Calculated properties

r²SCAN+U run on Co₅AlO₈ (R3̄m) finished: zz component of the Al electric-field-gradient tensor in its principal axis system = -0.95 ×10²¹ V/m², aluminum electric field gradient (EFG) asymmetry parameter = 0.00, magnitude of e²qQ/h at the Al site = 3.37 MHz, highest Al NQR frequency = 1.01 MHz
r²SCAN run on Y₂Sc₂Ga₂O (I4/mmm) finished: zz component of the Y electric-field-gradient tensor in its principal axis system = 2.33 ×10²¹ V/m², yttrium electric field gradient (EFG) asymmetry parameter = 0.00, zz component of the Sc electric-field-gradient tensor in its principal axis system = -2.41 ×10²¹ V/m², scandium electric field gradient (EFG) asymmetry parameter = 0.30, magnitude of e²qQ/h at the Sc site = 12.8 MHz, highest Sc NQR frequency = 2.73 MHz
r²SCAN run on IrPd2Al3 (P4/mmm) finished: zz component of the Pd electric-field-gradient tensor in its principal axis system = 2.13 ×10²¹ V/m², palladium electric field gradient (EFG) asymmetry parameter = 0.00, magnitude of e²qQ/h at the Pd site = 34.0 MHz, highest Pd NQR frequency = 10.2 MHz
r²SCAN+U run on Li₄HfVO₆ (C2) finished: zz component of the Hf electric-field-gradient tensor in its principal axis system = 11.5 ×10²¹ V/m², hafnium electric field gradient (EFG) asymmetry parameter = 0.75, magnitude of e²qQ/h at the Hf site = 935 MHz, highest Hf NQR frequency = 188 MHz, zz component of the V electric-field-gradient tensor in its principal axis system = 5.29 ×10²¹ V/m², vanadium electric field gradient (EFG) asymmetry parameter = 0.12
r²SCAN run on CaAu₁₂ (I4/mmm) finished: zz component of the Ca electric-field-gradient tensor in its principal axis system = 0.74 ×10²¹ V/m², calcium electric field gradient (EFG) asymmetry parameter = 0.00, magnitude of e²qQ/h at the Ca site = 0.728 MHz, highest Ca NQR frequency = 0.156 MHz
r²SCAN+rVV10 run on C₁₂H₁₂CoO₆ (P2₁/c) finished: zz component of the Co electric-field-gradient tensor in its principal axis system = 9.92 ×10²¹ V/m², cobalt electric field gradient (EFG) asymmetry parameter = 0.66, magnitude of e²qQ/h at the Co site = 101 MHz, highest Co NQR frequency = 20.6 MHz
r²SCAN+rVV10 run on RbZrS₂F (P2₁/m) finished: zz component of the Rb electric-field-gradient tensor in its principal axis system = -2.82 ×10²¹ V/m², rubidium electric field gradient (EFG) asymmetry parameter = 0.24, magnitude of e²qQ/h at the Rb site = 9.10 MHz, highest Rb NQR frequency = 4.59 MHz, zz component of the Zr electric-field-gradient tensor in its principal axis system = -5.08 ×10²¹ V/m², zirconium electric field gradient (EFG) asymmetry parameter = 0.24
r²SCAN run on α-BaHf(PO₄)₂ finished: zz component of the Ba electric-field-gradient tensor in its principal axis system = -7.33 ×10²¹ V/m², barium electric field gradient (EFG) asymmetry parameter = 0.24, magnitude of e²qQ/h at the Ba site = 41.8 MHz, highest Ba NQR frequency = 21.1 MHz, zz component of the Hf electric-field-gradient tensor in its principal axis system = -15.6 ×10²¹ V/m², hafnium electric field gradient (EFG) asymmetry parameter = 0.39
r²SCAN run on GdCu₄In (F4̄3m) finished: zz component of the Gd electric-field-gradient tensor in its principal axis system = -0.03 ×10²¹ V/m², zz component of the Cu electric-field-gradient tensor in its principal axis system = -5.31 ×10²¹ V/m², copper electric field gradient (EFG) asymmetry parameter = 0.00, magnitude of e²qQ/h at the Cu site = 28.3 MHz, highest Cu NQR frequency = 14.1 MHz, zz component of the In electric-field-gradient tensor in its principal axis system = -0.11 ×10²¹ V/m²
r²SCAN run on MnPt2Zn2 (Cmmm) finished: zz component of the Mn electric-field-gradient tensor in its principal axis system = -2.37 ×10²¹ V/m², manganese electric field gradient (EFG) asymmetry parameter = 0.80, magnitude of e²qQ/h at the Mn site = 18.9 MHz, highest Mn NQR frequency = 5.17 MHz, zz component of the Zn electric-field-gradient tensor in its principal axis system = -3.28 ×10²¹ V/m², zinc electric field gradient (EFG) asymmetry parameter = 0.84
r²SCAN+rVV10 run on struvite-type TlMgPO₄·6H₂O finished: zz component of the Tl electric-field-gradient tensor in its principal axis system = -6.87 ×10²¹ V/m², thallium electric field gradient (EFG) asymmetry parameter = 0.46, zz component of the Mg electric-field-gradient tensor in its principal axis system = 0.53 ×10²¹ V/m², magnesium electric field gradient (EFG) asymmetry parameter = 0.44, magnitude of e²qQ/h at the Mg site = 2.55 MHz, highest Mg NQR frequency = 0.740 MHz
r²SCAN+U run on lanthanum vanadite (Imma) finished: zz component of the La electric-field-gradient tensor in its principal axis system = -11.5 ×10²¹ V/m², lanthanum electric field gradient (EFG) asymmetry parameter = 0.91, magnitude of e²qQ/h at the La site = 57.3 MHz, highest La NQR frequency = 11.2 MHz, zz component of the V electric-field-gradient tensor in its principal axis system = -5.99 ×10²¹ V/m², vanadium electric field gradient (EFG) asymmetry parameter = 0.93
r²SCAN run on LuBi₂O₄Br (P4/mmm) finished: zz component of the Br electric-field-gradient tensor in its principal axis system = 5.22 ×10²¹ V/m², bromine electric field gradient (EFG) asymmetry parameter = 0.00, magnitude of e²qQ/h at the Br site = 39.0 MHz, highest Br NQR frequency = 19.5 MHz
r²SCAN run on Cs₃Ac(PO₄)₂ (P2₁/m) finished: zz component of the Ac electric-field-gradient tensor in its principal axis system = -21.2 ×10²¹ V/m², actinium electric field gradient (EFG) asymmetry parameter = 0.20
r²SCAN run on AgCu(BF₄)₂ (P3̄m1) finished: zz component of the B electric-field-gradient tensor in its principal axis system = -0.26 ×10²¹ V/m², boron electric field gradient (EFG) asymmetry parameter = 0.00, magnitude of e²qQ/h at the B site = 0.258 MHz, highest B NQR frequency = 0.129 MHz
r²SCAN run on Gd4TiO4Se4 (C2/m) finished: zz component of the Ti electric-field-gradient tensor in its principal axis system = -12.4 ×10²¹ V/m², titanium electric field gradient (EFG) asymmetry parameter = 0.09, magnitude of e²qQ/h at the Ti site = 74.3 MHz, highest Ti NQR frequency = 15.9 MHz